DFT results

r2SCAN predicts that Sc$_{2}$GaSb [Cmcm, No. 63] has a Sc 3d partial density of states at the Fermi level per eV per Sc atom of 0.60, a Ga 4s partial density of states at the Fermi level per eV per Ga atom of 0.006, a Ga 4p partial density of states at the Fermi level per eV per Ga atom of 0.18, a Sb 5s partial density of states at the Fermi level per eV per Sb atom of 0.001 and a Sb 5p partial density of states at the Fermi level per eV per Sb atom of 0.083.
r2SCAN gives Y$_{2}$MgRu$_{5}$Si$_{2}$ [P4/mbm, No. 127] an Y 4d partial density of states at the Fermi level per eV per Y atom of 0.37, a Ru 4d partial density of states at the Fermi level per eV per Ru atom of 1.20 and a Si 3p partial density of states at the Fermi level per eV per Si atom of 0.21.
r2SCAN gives FeAlAm3S7 [P63] a Fe 3d partial density of states at the Fermi level per eV per Fe atom of 0.53, an Al 3p partial density of states at the Fermi level per eV per Al atom of 0.012, an Am 6d partial density of states at the Fermi level per eV per Am atom of 0.074, an Am 5f partial density of states at the Fermi level per eV per Am atom of 1.85 and a S 3p partial density of states at the Fermi level per eV per S atom of 0.16.
r2SCAN+rVV10 gives La$_{4}$As$_{3}$Se [I4/mmm, No. 139] a La 5d partial density of states at the Fermi level per eV per La atom of 0.38, a La 4f partial density of states at the Fermi level per eV per La atom of 0.056, an As 4s partial density of states at the Fermi level per eV per As atom of 0.001, an As 4p partial density of states at the Fermi level per eV per As atom of 0.067 and a Se 4p partial density of states at the Fermi level per eV per Se atom of 0.032.
r2SCAN predicts that WB$_{2}$ [Pmmn, No. 59] has a W 5d partial density of states at the Fermi level per eV per W atom of 0.30 and a B 2p partial density of states at the Fermi level per eV per B atom of 0.053.
r2SCAN predicts that Sc2ZrAuN [P4/mmm] has a Sc 3d partial density of states at the Fermi level per eV per Sc atom of 0.70, a Zr 4d partial density of states at the Fermi level per eV per Zr atom of 0.80, an Au 5d partial density of states at the Fermi level per eV per Au atom of 0.12 and a N 2p partial density of states at the Fermi level per eV per N atom of 0.024.
r2SCAN gives TlSc$_{3}$N$_{2}$ [P6$_{3}$/mmc, No. 194] a Tl 6s partial density of states at the Fermi level per eV per Tl atom of 0.039, a Tl 6p partial density of states at the Fermi level per eV per Tl atom of 0.25, a Sc 3d partial density of states at the Fermi level per eV per Sc atom of 0.49 and a N 2p partial density of states at the Fermi level per eV per N atom of 0.025.
r2SCAN predicts that Mg$_{2}$Rh$_{4}$AlSi [P4/mmm, No. 123] has a Rh 4d partial density of states at the Fermi level per eV per Rh atom of 0.24, an Al 3p partial density of states at the Fermi level per eV per Al atom of 0.11 and a Si 3p partial density of states at the Fermi level per eV per Si atom of 0.13.